According to DFT (r2SCAN), ZnAl2S4 [P-42m] has a unit-cell volume of 144.0 Å³, a number of formula units Z of 1 and a volume per atom of 20.58 Å³.
According to r²SCAN+rVV10, orthorhombic perovskite barium hafnium sulfide has a unit-cell volume (Z = 4) of 487.2 Å³.
At the DFT (r2SCAN) level, AsI2NZn4 [I-4, no. 82] shows a unit-cell volume (Z = 2) of 373.3 Å³.
According to r²SCAN+rVV10, As3Ga3InSb [Pm, no. 6] has a unit-cell volume of 202.8 Å³, a number of formula units Z of 1 and a volume per atom of 25.35 Å³.
According to DFT (r2SCAN), FH2RbSr [P4/mmm, no. 123] has a unit-cell volume of 108.5 Å³ and a number of atoms in the cell of 5.
At the HSEsol level, In4P6S18 [P21/c, no. 14] shows a unit-cell volume of 1278 Å³ and a number of atoms in the cell of 56.
At the DFT (r2SCAN) level, CuF4Rb [I4/mcm, no. 140] shows a unit-cell volume (24 atoms) of 345.6 Å³ and a volume per atom of 14.40 Å³.
At the PET-MAD-S 1.6+D3(BJ) (machine-learned potential) level, At2Cd [R-3m, no. 166] shows a unit-cell volume (hexagonal axes, 9 atoms) of 337.9 Å³ and a volume per atom of 37.54 Å³.